Computed values

| compound | space group | method | result |
|---|---|---|---|
| orthorhombic SnHf3O8 | Pmm2, #25 | MACE-MPA-0 (machine-learned potential) | unit cell volume (Z = 1) 136.7 Å³ |
| Bi12TiO20 | I23 | PBE0 | unit cell volume (66 atoms) 1072 Å³ |
| tetragonal AlGaP2 | P-4m2, #115 | PET-OMat-S+D3(BJ) (machine-learned potential) | unit cell volume 80.86 Å³; number of formula units Z 1 |
| monoclinic Co3V2 | P2_1/m, #11 | PET-OMat-S (machine-learned potential) | unit cell volume 115.4 Å³; number of formula units Z 2 |
| W2GeP | Cmm2 | OFR2 | unit cell volume (Z = 2) 115.8 Å³ |
| ZnCrSi4O10 | P4/ncc | r²SCAN | unit cell volume (64 atoms) 768.9 Å³; volume per atom 12.01 Å³ |
| monoclinic Ga4BaO7 | C2/c, #15 | HSE | unit cell volume 722.9 Å³; number of formula units Z 4 |
| rhombohedral Mg3As2 | R-3c, #167 | r²SCAN | unit cell volume (hexagonal axes, 30 atoms) 675.6 Å³; volume per atom 22.52 Å³ |
| orthorhombic YP2O6F | Imma, #74 | r²SCAN | unit cell volume (40 atoms) 624.0 Å³ |
| GdSiO | C2/m | GGA-PBEsol | unit cell volume 208.2 Å³; number of atoms in the cell 12 |
| LuCoGe | Pnma | r²SCAN | unit cell volume 199.9 Å³; number of formula units Z 4 |
| rhombohedral TiMg2GeO6 | R3, #146 | GGA-PBE | unit cell volume (hexagonal axes, Z = 3) 309.7 Å³ |
| Lu5NiPb3 | P63/mcm | r²SCAN | unit cell volume 450.0 Å³; number of atoms in the cell 18 |
| hexagonal Bi2NiTi6 | P-62m, #189 | r²SCAN | unit cell volume (Z = 1) 166.0 Å³ |
| TiTaO3N | P21 | r²SCAN | unit cell volume (12 atoms) 122.4 Å³ |
| hexagonal Mn6BSi2 | P-62m, #189 | GGA-PBEsol | unit cell volume (Z = 1) 93.77 Å³ |
| monoclinic Zn4La2Ge2CN | C2/m, #12 | r²SCAN | unit cell volume 344.4 Å³; number of atoms in the cell 20 |
| CdInPS | R3m | HISS | unit cell volume (hexagonal axes, 12 atoms) 301.9 Å³ |
| Pb2Sn2TeS3 | P4/mmm | GGA-PBEsol | unit cell volume 214.7 Å³; number of formula units Z 1; volume per atom 26.84 Å³ |
| monoclinic InZnAgTe3 | Cc, #9 | r2SCAN+rVV10 | unit cell volume (Z = 4) 757.4 Å³ |
| trigonal ReTiSSe3 | P3m1, #156 | r2SCAN+D3(BJ) | unit cell volume 121.6 Å³; number of atoms in the cell 6 |
| tetragonal CuPd5Mn2 | I4/mmm, #139 | GGA-PBEsol | unit cell volume (Z = 2) 223.0 Å³; volume per atom 13.94 Å³ |
| hexagonal AlSb | P6_3/mmc, #194 | PBEsol+D3 | unit cell volume (Z = 2) 90.46 Å³; volume per atom 22.61 Å³ |
| orthorhombic TiCuRbTe3 | C222_1, #20 | r²SCAN | unit cell volume 818.2 Å³; number of formula units Z 4 |
| cubic Ga2InK | Fm-3m, #225 | MACE-MPA-0 (machine-learned potential) | unit cell volume 402.4 Å³; number of formula units Z 4 |
| trigonal RbK3Se2O8 | P-3m1, #164 | r²SCAN | unit cell volume 261.2 Å³; number of formula units Z 1 |
| Ge2Sb2O | Cmc21 | GGA-PBEsol | unit cell volume (20 atoms) 471.9 Å³ |
| tetragonal Ag2CaAs2 | I4/mmm, #139 | MACE-MPA-0 (machine-learned potential) | unit cell volume 215.7 Å³; number of atoms in the cell 10 |
| tetragonal MgO | I4/m, #87 | rigid-ion Morse (force field) | unit cell volume 231.4 Å³; number of formula units Z 8 |
| monoclinic PbIn2HgBr4 | C2/m, #12 | r²SCAN | unit cell volume 535.7 Å³; number of formula units Z 2 |
| InAl4P5 | R3m | SOGGA | unit cell volume (hexagonal axes) 636.7 Å³; number of formula units Z 3 |
| rhombohedral HgZn4Te5 | R3m, #160 | HSE | unit cell volume (hexagonal axes) 907.1 Å³; number of formula units Z 3; volume per atom 30.24 Å³ |